TmCuPb in P63mc was studied in DFT (r2SCAN), where its real part of the dielectric function at 633 nm equals 15 and its optical dielectric constant (imaginary part, 633 nm) equals 36.
Ni2Te3 in R-3c was studied in DFT (r2SCAN), where its real part of the dielectric function at 633 nm equals -12 and its optical dielectric constant (imaginary part, 633 nm) equals 20.
Within DFT (r2SCAN), Sc2Pt2Zn in Immm is found to have a real part of the dielectric function at 633 nm of 0.41 and an optical dielectric constant (imaginary part, 633 nm) of 13.
LuU4O4S5 in I4/mmm was studied in DFT (r2SCAN), where its real part of the dielectric function at 633 nm equals 6.6 and its optical dielectric constant (imaginary part, 633 nm) equals 0.77.
Within DFT (r2SCAN), Pa2CH2 in P-3m1 is found to have a real part of the dielectric function at 633 nm of 3.3 and an optical dielectric constant (imaginary part, 633 nm) of 12.
Within DFT (r2SCAN), Nb12MoIn3 in Pmmm is found to have a real part of the dielectric function at 633 nm of -6.5 and an optical dielectric constant (imaginary part, 633 nm) of 28.
YTaFe2 in P4/mmm was studied in DFT (r2SCAN), where its real part of the dielectric function at 633 nm equals 1.9 and its optical dielectric constant (imaginary part, 633 nm) equals 18.
Mg2TiRh4Sn in P4/mmm was studied in DFT (r2SCAN), where its real part of the dielectric function at 633 nm equals 9.2 and its optical dielectric constant (imaginary part, 633 nm) equals 21.
V3Cr2Ga in P4/mmm was studied in DFT (r2SCAN), where its real part of the dielectric function at 633 nm equals 15 and its optical dielectric constant (imaginary part, 633 nm) equals 24.
Within DFT (r2SCAN), CuSeS in P2/m is found to have a real part of the dielectric function at 633 nm of 1.3 and an optical dielectric constant (imaginary part, 633 nm) of 2.8.
Ca6Ag5Sb in Immm was studied in DFT (r2SCAN), where its real part of the dielectric function at 633 nm equals -4.1 and its optical dielectric constant (imaginary part, 633 nm) equals 11.
Sr3Zn2Al4 in C2/m was studied in DFT (r2SCAN), where its real part of the dielectric function at 633 nm equals -2.8 and its optical dielectric constant (imaginary part, 633 nm) equals 19.
FePd3 in P63/mmc was studied in DFT (r2SCAN), where its real part of the dielectric function at 633 nm equals -10 and its optical dielectric constant (imaginary part, 633 nm) equals 34.
Within DFT (r2SCAN), Ba2Zn2In in Immm is found to have a real part of the dielectric function at 633 nm of -6.0 and an optical dielectric constant (imaginary part, 633 nm) of 15.
Within DFT (r2SCAN), Pd9BiSb2 in P4/mmm is found to have a real part of the dielectric function at 633 nm of -8.4 and an optical dielectric constant (imaginary part, 633 nm) of 34.
Within DFT (r2SCAN), Ta2WCr in Fm-3m is found to have a real part of the dielectric function at 633 nm of 4.1 and an optical dielectric constant (imaginary part, 633 nm) of 21.
Ca2Pt7GaP3 in I-4m2 was studied in DFT (r2SCAN), where its real part of the dielectric function at 633 nm equals -1.6 and its optical dielectric constant (imaginary part, 633 nm) equals 24.
UNpFeIr in F-43m was studied in DFT (r2SCAN), where its real part of the dielectric function at 633 nm equals 7.5 and its optical dielectric constant (imaginary part, 633 nm) equals 44.
MoRh6Ir2 in C2/m was studied in DFT (r2SCAN), where its real part of the dielectric function at 633 nm equals -28 and its optical dielectric constant (imaginary part, 633 nm) equals 42.
Within DFT (r2SCAN), La3Mg3IrPt2 in P-62m is found to have a real part of the dielectric function at 633 nm of -7.5 and an optical dielectric constant (imaginary part, 633 nm) of 15.
CaHf4S8 in R-3m was studied in DFT (r2SCAN), where its real part of the dielectric function at 633 nm equals 4.7 and its optical dielectric constant (imaginary part, 633 nm) equals 0.18.
MoMnSb in F-43m was studied in DFT (r2SCAN), where its real part of the dielectric function at 633 nm equals 5.1 and its optical dielectric constant (imaginary part, 633 nm) equals 20.
americium (Am) in Fm-3m was studied in DFT (r2SCAN), where its real part of the dielectric function at 633 nm equals -0.47 and its optical dielectric constant (imaginary part, 633 nm) equals 22.
Sr2NiIr3Sn4 in P-4m2 was studied in DFT (r2SCAN), where its real part of the dielectric function at 633 nm equals -5.7 and its optical dielectric constant (imaginary part, 633 nm) equals 13.